orthorhombic AgMgF3 (Pnma, no. 62) | r²SCAN | r²SCAN energy gap without spin-orbit interaction: 2.75 eV